Task: estimate the DFT (r2SCAN) result for Ba2Mg7 (R-3m, No. 166).
Answer: formation energy relative to the convex hull 17 meV per atom, atomisation energy per atom 1.85 eV per atom, electronic DOS g(E_F) 0.68 per eV per atom, bare electronic specific heat coefficient γ 14.49 mJ/(mol K²) and crystallographic density D_x 2.65 g/cm3

Q: What does PBEsol+DMFT give for the (110) face of RhPtNi2 (P4mm, No. 99) (5.7 Å slab)?
A: The Sommerfeld parameter γ is 41.00 mJ/(mol K²).

Task: estimate the DFT (r2SCAN) result for YScRu4 (F-43m).
Answer: formation energy relative to the convex hull 48 meV per atom, atomisation energy per atom 5.87 eV per atom, electronic DOS g(E_F) 0.84 per eV per atom, bare electronic specific heat coefficient γ 11.88 mJ/(mol K²) and crystallographic density D_x 8.80 g/cm3

Q: What does PBEsol+DMFT give for TiMo2Se2Te4 (P-6m2)?
A: The Sommerfeld parameter γ is 6.552 mJ/(mol K²).

Q: What does DFT (r2SCAN) give for Pd3Ag (Imm2, No. 44)?
A: The formation energy relative to the convex hull is 26 meV per atom, the atomisation energy per atom is 3.81 eV per atom, the electronic DOS g(E_F) is 1.05 per eV per atom, the bare electronic specific heat coefficient γ is 9.88 mJ/(mol K²) and the crystallographic density D_x is 11.44 g/cm3.

Task: estimate the DFT (r2SCAN) result for TiRhAs (P-62m, No. 189).
Answer: formation energy relative to the convex hull 99 meV per atom, atomisation energy per atom 5.25 eV per atom, electronic DOS g(E_F) 0.44 per eV per atom, bare electronic specific heat coefficient γ 3.12 mJ/(mol K²) and crystallographic density D_x 8.32 g/cm3

Experiment gives BaCdSb2 (I4/mmm) a density of 6.56 g/cm³ (SrZnBi2 type, single crystal, X-ray density, X-ray diffraction).
Task: estimate the r2SCAN+rVV10 result for BaCdSb2 (I4/mmm, No. 139).
Answer: formation energy relative to the convex hull 16 meV per atom, atomisation energy per atom 3.05 eV per atom, electronic DOS g(E_F) 0.15 per eV per atom, bare electronic specific heat coefficient γ 1.40 mJ/(mol K²), crystallographic density D_x 6.45 g/cm3 and ΔE_f with SOC -0.767 eV per atom

Q: What does r2SCAN+rVV10 give for Hf0.92Nb0.08O2.04 glass (remark: a learned potential made the glass)?
A: The vibrational contribution to the entropy at 300 K is 2.42 k_B per atom and the zero-point vibrational energy is 68.1 meV per atom.

Q: What does DFT (r2SCAN) give for Ba6Y3Cu9O20 (P-1, No. 2)?
A: The formation energy relative to the convex hull is 12 meV per atom, the atomisation energy per atom is 5.14 eV per atom, the electronic DOS g(E_F) is 0.14 per eV per atom, the bare electronic specific heat coefficient γ is 12.2 mJ/(mol K²) and the crystallographic density D_x is 6.27 g/cm3.

Task: estimate the r2SCAN+U result for β-NiUO4.
Answer: heat capacity C_v at 50 K 19.2 J/(mol K), heat capacity C_v at 100 K 52.8 J/(mol K), heat capacity C_v at 200 K 98.4 J/(mol K), heat capacity C_v at 298 K 119.4 J/(mol K), heat capacity C_v at 600 K 140.4 J/(mol K) and heat capacity C_v at 1000 K 146.4 J/(mol K)

Task: estimate the DFT (r2SCAN) result for Mg4PtZn (F-43m, No. 216).
Answer: formation energy relative to the convex hull 39 meV per atom, atomisation energy per atom 2.75 eV per atom, electronic DOS g(E_F) 0.35 per eV per atom, bare electronic specific heat coefficient γ 4.98 mJ/(mol K²), crystallographic density D_x 5.26 g/cm3 and ΔE_f with SOC -0.402 eV per atom

Task: estimate the PBEsol+DMFT result for MoCo3 (I4/mmm) (on the lattice of MoPt3).
Answer: Sommerfeld parameter γ 73.04 mJ/(mol K²)